Simulation summary

AlN(11-20) on top of orthorhombic BiVO4(010) was studied in r²SCAN+rVV10, where its interface separation energy equals 2.12 J/m2, its shortest distance across the interface equals 1.79 Å and its dipole potential step across the interface equals -1.08 eV.

Cmcm YGe3(010) on Fm-3m Ir(100), fit 2 was studied in r²SCAN+rVV10, where its interface separation energy equals 5.30 J/m2, its shortest distance across the interface equals 2.50 Å and its contact potential difference Φ(YGe3) − Φ(Ir) equals -0.545 eV.

Within r²SCAN+rVV10, Co(0001) on GaN(11−20) (wurtzite structure) (remark: this method failed its lab check) is found to have a work of interfacial separation per unit area of 2.20 J/m2, a min(W_sep, 2γ_metal) of 2.20 J/m2 and a contact angle (CA) of 98 deg.

Within r²SCAN+rVV10, Fm-3m NaCl(100) on Pca21 Bi2MoO6(100), fit 2 is found to have an interface separation energy of 0.552 J/m2, a shortest distance across the interface of 2.22 Å and a dipole potential step across the interface of -0.923 eV.